crystal & space group & system & theory & remark & result & experiment \\
\hline
Cu6Sn5 with Bi on 4 of 10 Sn sites & - & - & r2SCAN & it fails the test of stability & volumetric change from elements to compound -8.39 %; ΔH$_f$ 0.0496 eV/atom; energy relative to the lowest-energy decomposition products 0.078 eV/atom & - \\
amorphous aluminum hafnium oxynitride (Al$_{0.79}$Hf$_{0.21}$O$_{0.705}$N$_{0.6}$) & - & - & r2SCAN+rVV10 & a learned potential made the glass & S$_{vib}$(300 K) 1.73 k_B per atom; phonon zero-point energy 86.9 meV per atom & - \\
AlNi$_2$Ti$_3$ & #26 & - & r2SCAN & - & convex hull distance ΔE$_{hull}$ 87 meV per atom; atomisation energy per atom 4.85 eV/atom; total density of states (TDOS) at E$_F$ 0.59 per eV per atom; band value of the electronic specific heat coefficient 8.28 mJ/(mol K²); mass density 5.50 g/cm^3 & - \\
Ba$_2$O$_6$PdZr & #225 & - & PBEsol & - & frequency of the lowest Γ-point optical mode (negative values denote imaginary frequencies) 117.2 1/cm; isotropically averaged linear thermal expansion coefficient (TEC) at 300 K 8.055 10⁻⁶/K; Gruneisen gamma at 300 K 1.618; constant-pressure heat capacity at 300 K 205.1 J/(mol K); standard entropy at 298.15 K 227.0 J/(mol K); linear birefringence (e-ray index minus o-ray index) 0.000 & - \\
Cr$_3$Mn$_3$P$_2$ & #5 & - & r2SCAN & - & convex hull distance ΔE$_{hull}$ 52 meV per atom; atomisation energy per atom 3.70 eV/atom; total density of states (TDOS) at E$_F$ 0.57 per eV per atom; band value of the electronic specific heat coefficient 10.80 mJ/(mol K²); mass density 5.98 g/cm^3 & - \\
Hf$_3$Nb$_3$Si$_2$ & #148 & 2 + 2 superlattice & PBEsol+DMFT & - & electronic heat capacity coefficient 22.016 mJ/(mol K²) & - \\
hexagonal close-packed strontium (Sr) & - & - & PET-OMAD-S (machine-learned potential) & - & frequency of the lowest Γ-point optical mode (negative values denote imaginary frequencies) 42.08 1/cm; isotropically averaged linear thermal expansion coefficient (TEC) at 300 K 23.00 10⁻⁶/K; linear thermal expansion coefficient perpendicular to the c axis at 300 K 23.81 10⁻⁶/K; c-axis coefficient of thermal expansion (CTE) at 300 K 21.38 10⁻⁶/K; Gruneisen gamma at 300 K 1.028; constant-pressure heat capacity at 300 K 25.23 J/(mol K) & Sr (Fm-3m): linear thermal expansion coefficient 23 10⁻⁶/K, Grüneisen parameter 1; Sr (fcc, Fm-3m): linear thermal expansion coefficient 22.5 10⁻⁶/K (293 K), linear thermal expansion coefficient 23 10⁻⁶/K (293 K), heat capacity 26.8 J/(mol K) (293 K) \\
W$_{0.54}$Ta$_{0.38}$Ir$_{0.08}$ amorphous alloy & - & - & r2SCAN & a learned potential made the glass; some cells are partly ordered & total density of states (TDOS) at E$_F$ 0.72 per eV per atom; bare electronic specific heat coefficient 2.0 ×10⁻⁴ k_B/K per atom & - \\
CoIn$_2$Sc$_3$ & #123 & +2.4% biaxial strain in the (110) plane & PBEsol+DMFT & - & electronic heat capacity coefficient 16.692 mJ/(mol K²) & - \\
Na$_2$NbO$_4$Rb & #121 & - & r2SCAN & - & lattice vibrational entropy at 50 K 21.6 J/(mol K); lattice vibrational entropy at 100 K 68.0 J/(mol K); lattice vibrational entropy at 200 K 149.6 J/(mol K); lattice vibrational entropy at 298 K 211.2 J/(mol K); lattice vibrational entropy at 600 K 335.2 J/(mol K); lattice vibrational entropy at 1000 K 433.6 J/(mol K) & - \\
FeMn$_3$ & #139 & - & PBEsol+DMFT & - & electronic heat capacity coefficient 28.204 mJ/(mol K²) & - \\
AlAuBr$_5$ & #15 & - & r2SCAN+rVV10 & - & convex hull distance ΔE$_{hull}$ 60 meV per atom; atomisation energy per atom 2.86 eV/atom; total density of states (TDOS) at E$_F$ 0.06 per eV per atom; band value of the electronic specific heat coefficient 0.91 mJ/(mol K²); mass density 4.76 g/cm^3; E$_{form}$ (SOC) -0.710 eV/atom & - \\
Cu$_2$GaNiPt$_2$ & #10 & - & PBEsol+DMFT & - & electronic heat capacity coefficient 7.302 mJ/(mol K²) & - \\
Cu$_2$LaO$_2$S$_2$Y & #99 & - & r2SCAN & - & lattice vibrational entropy at 50 K 30.4 J/(mol K); lattice vibrational entropy at 100 K 85.6 J/(mol K); lattice vibrational entropy at 200 K 178.4 J/(mol K); lattice vibrational entropy at 298 K 245.6 J/(mol K); lattice vibrational entropy at 600 K 376.0 J/(mol K); lattice vibrational entropy at 1000 K 476.0 J/(mol K) & - \\
BaO$_2$Rh & #63 & - & r2SCAN & - & convex hull distance ΔE$_{hull}$ 7 meV per atom; atomisation energy per atom 5.18 eV/atom; total density of states (TDOS) at E$_F$ 0.22 per eV per atom; band value of the electronic specific heat coefficient 2.08 mJ/(mol K²); mass density 6.68 g/cm^3 & - \\
Ca$_2$PPt$_6$ & #12 & - & r2SCAN & - & convex hull distance ΔE$_{hull}$ 61 meV per atom; atomisation energy per atom 5.47 eV/atom; total density of states (TDOS) at E$_F$ 0.40 per eV per atom; band value of the electronic specific heat coefficient 8.55 mJ/(mol K²); mass density 13.57 g/cm^3; E$_{form}$ (SOC) -0.803 eV/atom & - \\
Al$_9$TiY$_2$ & #164 & - & PBEsol & - & isotropically averaged linear thermal expansion coefficient (TEC) at 300 K 13.10 10⁻⁶/K; Gruneisen gamma at 300 K 1.633; constant-pressure heat capacity at 300 K 278.0 J/(mol K); standard entropy at 298.15 K 305.3 J/(mol K) & - \\
ZrNb2N & P4/nmm & - & PBEsol+DMFT & - & electronic heat capacity coefficient 5.608 mJ/(mol K²) & - \\
Ag$_8$Pd & #139 & - & r2SCAN & - & convex hull distance ΔE$_{hull}$ 2 meV per atom; atomisation energy per atom 3.04 eV/atom; total density of states (TDOS) at E$_F$ 0.24 per eV per atom; band value of the electronic specific heat coefficient 5.13 mJ/(mol K²); mass density 10.54 g/cm^3 & - \\
Co$_3$La$_2$NiSi$_4$ & #115 & - & r2SCAN & - & convex hull distance ΔE$_{hull}$ 5 meV per atom; atomisation energy per atom 5.22 eV/atom; total density of states (TDOS) at E$_F$ 0.57 per eV per atom; band value of the electronic specific heat coefficient 13.5 mJ/(mol K²); mass density 6.39 g/cm^3 & - \\
CaMg$_6$Sr$_5$ & #71 & - & r2SCAN & - & convex hull distance ΔE$_{hull}$ 41 meV per atom; atomisation energy per atom 1.82 eV/atom; total density of states (TDOS) at E$_F$ 0.84 per eV per atom; band value of the electronic specific heat coefficient 23.9 mJ/(mol K²); mass density 2.40 g/cm^3 & - \\
AgSe$_6$Ti$_3$ & #148 & - & r2SCAN & - & convex hull distance ΔE$_{hull}$ 21 meV per atom; atomisation energy per atom 4.36 eV/atom; total density of states (TDOS) at E$_F$ 0.45 per eV per atom; band value of the electronic specific heat coefficient 10.7 mJ/(mol K²); mass density 5.40 g/cm^3 & - \\
UFe3B2 & P6/mmm & - & r2SCAN & - & lattice vibrational entropy at 50 K 12.0 J/(mol K); lattice vibrational entropy at 100 K 40.8 J/(mol K); lattice vibrational entropy at 200 K 96.6 J/(mol K); lattice vibrational entropy at 298 K 141.0 J/(mol K); lattice vibrational entropy at 600 K 234.6 J/(mol K); lattice vibrational entropy at 1000 K 307.8 J/(mol K) & - \\
CuPtO2 & Pmna & - & r2SCAN & - & constant-volume heat capacity at 50 K 15.2 J/(mol K); constant-volume heat capacity at 100 K 34.8 J/(mol K); constant-volume heat capacity at 200 K 60.8 J/(mol K); constant-volume heat capacity at 298 K 76.4 J/(mol K); constant-volume heat capacity at 600 K 92.8 J/(mol K); constant-volume heat capacity at 1000 K 97.2 J/(mol K) & - \\
In$_6$Sr$_5$Y & #71 & - & r2SCAN & - & convex hull distance ΔE$_{hull}$ 22 meV per atom; atomisation energy per atom 2.84 eV/atom; total density of states (TDOS) at E$_F$ 0.46 per eV per atom; band value of the electronic specific heat coefficient 13.2 mJ/(mol K²); mass density 5.26 g/cm^3 & - \\
LaMgIrO6 & P312 & - & r2SCAN & - & convex hull distance ΔE$_{hull}$ 76 meV per atom; atomisation energy per atom 5.31 eV/atom; total density of states (TDOS) at E$_F$ 0.42 per eV per atom; band value of the electronic specific heat coefficient 9.00 mJ/(mol K²); mass density 6.22 g/cm^3; E$_{form}$ (SOC) -2.009 eV/atom & - \\
CrNTa & #157 & (10$\bar{1}$0)-oriented surface, 17.5 Å film & PBEsol+DMFT & doubtful: the result may owe much to the strain of another method's geometry & electronic heat capacity coefficient 8.997 mJ/(mol K²) & - \\
Ba$_5$In$_4$ & #12 & - & r2SCAN & - & convex hull distance ΔE$_{hull}$ 32 meV per atom; atomisation energy per atom 2.70 eV/atom; total density of states (TDOS) at E$_F$ 0.73 per eV per atom; band value of the electronic specific heat coefficient 15.39 mJ/(mol K²); mass density 5.09 g/cm^3 & - \\
Cs$_3$I$_9$Sn$_2$ & #164 & - & r2SCAN+rVV10 & - & convex hull distance ΔE$_{hull}$ 4 meV per atom; atomisation energy per atom 2.67 eV/atom; total density of states (TDOS) at E$_F$ 0.06 per eV per atom; band value of the electronic specific heat coefficient 2.0 mJ/(mol K²); mass density 4.80 g/cm^3; E$_{form}$ (SOC) -1.063 eV/atom & - \\
Ca$_4$NZn$_2$ & #141 & - & r2SCAN & - & convex hull distance ΔE$_{hull}$ 43 meV per atom; atomisation energy per atom 2.78 eV/atom; total density of states (TDOS) at E$_F$ 0.46 per eV per atom; band value of the electronic specific heat coefficient 7.56 mJ/(mol K²); mass density 3.07 g/cm^3 & - \\
CoPtRh$_2$ & #119 & on the lattice of RuRh2Pt & PBEsol+DMFT & - & electronic heat capacity coefficient 41.68 mJ/(mol K²) & - \\
FeOSc$_3$ & #221 & -1.5% biaxial strain in the (111) plane, other dimensions held & PBEsol+DMFT & - & electronic heat capacity coefficient 61.40 mJ/(mol K²) & - \\